Calculated properties

| Compound | Space group | Functional | Remark | Result |
|---|---|---|---|---|
| AuNi<sub>3</sub>La<sub>4</sub> | Pmm2 | DFT-r2SCAN | metallic, and in good metals electrons carry most of the heat | bulk over shear modulus 4.11; longitudinal sound speed 3.19 km/s; transverse sound speed 1.37 km/s; mean sound speed 1.55 km/s; Debye temperature 159 K; minimum lattice thermal conductivity 0.40 W/(m K) |
| Al<sub>6</sub>AgPdBa<sub>2</sub> | R-3m | DFT-r2SCAN | - | electrons per atom (filled shells, Al 3p) 2.4; band centre from the Fermi level (filled shells, Al 3p) -3.01 eV |